We ran DFT (PBEsol) on a sheet of WMoSe2Te2 in #6 (thickness 1 layer) and found that its surface IP is 4.96 eV.

When HgZn2S3 in Cmc21 is calculated with G0W0@r²SCAN, the lowest direct E_g^QP (G0W0 from r2SCAN) is 2.39 eV and the difference between the direct and fundamental band gaps (G0W0 from r2SCAN) is 0.00 eV.

We ran r2SCAN meta-GGA on La2ThO4Se in P4/mmm and found that its net magnetic moment μ is 0.00 μB per atom.

When GaAlBAs3 in #156 is calculated with PET-OMat-S (machine-learned potential), the ΔH_f is -0.08 eV per atom.

We ran DFT (PBEsol) on Nb3Ir in #223 and found that its intrinsic resistivity at 300 K is 39.4 μΩ-cm.

When rock-salt NaBr in Fm-3m (-1.5% biaxial strain in the (110) plane, other dimensions held) is calculated with DFT (PBEsol), the electron effective mass m* is 0.30 m₀.

When ScP2 in P21/c (compare: mixture) is calculated with LDA against the same mixture, the LDA decomposition energy (compound minus competing-phase mixture) is -1 meV per atom.

When AcPtH5 in #4 is calculated with r2SCAN meta-GGA, the theoretical density is 8.77 g/cm³, the formation energy ΔE_cp relative to the most competing phases is 22 meV per atom and the cohesive energy E_c is 3.53 eV per atom.

When Li2ZnGa2 in #166 is calculated with r²SCAN, from the optical spectrum, the free-carrier plasma energy is 6.60 eV.

When K2ZnTe2 in #139 is calculated with an optimally tuned hybrid (PBE-based), the SR exact-exchange weight from optimal tuning is 46.8 % and the second central moment of the Wannier function used in the tuning procedure is 2.88 Å².

When the Cl–Si(O)–CH2–Si–F dimer under +1.2% strain is calculated with VASP (PBE, initial state), the Si 2p core-level shift of the right atom is 0.58 eV.

We ran r²SCAN+rVV10 on MgAl2Se4 in #166 and found that its static dielectric constant is 8.2.

When niobium oxydibromide in #5 is calculated with vdW-DF3-opt2, the calculated difference between the minimum direct gap and the fundamental band gap of the freestanding monolayer is 0.14 eV, the monolayer ionization potential is 5.90 eV, the vacuum-level shift from one side of a freestanding layer to the other is 0.00 eV, the calculated band gap increase from bulk to freestanding monolayer is 0.06 eV and the net magnetic moment per unit area of a freestanding monolayer is 0 μB per nm².

When (Be, Te) co-doped GaAs–25% AlAs (10^18.6 cm⁻³ Be, 10^17.55 cm⁻³ Te) annealed at 400 °C after growth at 400 °C in 10^−1 bar of hydrogen at anion share 1 is calculated with HSE (33% exact exchange) defect energies in mass action, the log₁₀ of the free-hole density n_h in cm⁻³ is 18.33 and the μ − μ_sat is 0.433 eV.

When cobalt sesquioxide in #167 is calculated with PET-OMAD, quasi-harmonic to first order (on a structure that the potential relaxed and DFT didn't), the direction-averaged linear CTE at 300 K (MLIP) is 5.4 ppm/K, the mean linear thermal expansion coefficient from 300 to 1000 K predicted by a machine-learning potential is 7.4 ppm/K, the axial thermal expansivity along a at T = 300 K using a machine-learned force field is 4.1 ppm/K, the α_b (300 K, MLIP) is 4.1 ppm/K and the thermal expansion coefficient along the c axis at 300 K from a machine-learned potential is 8.0 ppm/K.

We ran r2SCAN meta-GGA on WVC2 in #115 and found that its atomic volume is 12.1 Å^3/atom.

When PbEuZr2O6 in Imm2 is calculated with r2SCAN meta-GGA, the calculated smallest direct band-gap energy E_g,dir is 0.34 eV.

When Ca3MgO4 in #221 is calculated with PET-OMAD-S (machine-learned potential) (remark: doubtful: the cell and its end members may not have kept one structure), the energy of mixing ΔE_mix (reference states: CaO and MgO, both in space group Fm-3m) is 94.25 meV per atom.

When TlAlSe3 in Cc is calculated with HSEsol, the calculated E_g is 1.91 eV.

We ran DFT (PBEsol) on Ti4CNF4 in #10 and found that its theoretical density is 4.12 g/cm³ and its DOS at the Fermi level is 0.25 per eV per atom.

When HSQ in #43 is calculated with r2SCAN meta-GGA, the net magnetic moment μ is 0.00 μB per atom.

When HfVAl in Cm is calculated with r2SCAN meta-GGA, the spontaneous magnetization is 0.09 T.

When YPtSi in #62 is calculated with r²SCAN, from the optical spectrum, the free-carrier plasma energy is 4.15 eV.

When K2WF7 in #20 is calculated with r²SCAN+U (remark: the magnetic order is undecided), the maximum local moment m_max is 0.47 μB, the spontaneous magnetization is 0.06 T and the energetic preference for ferromagnetism over the lowest-lying alternative ordering is 0.0 meV per magnetic atom.